DFT results

1. GdIr2 (Fd-3m), (111) surface, slab: large: RPBE RPBE adsorption energy of CO -2.85 eV
2. MnP-type RhSb(101): RPBE RPBE adsorption energy of CO -1.09 eV
3. monoclinic Ta₆Ru₆AsTe₂₃(100) (Cm): RPBE RPBE adsorption energy of CO 0.21 eV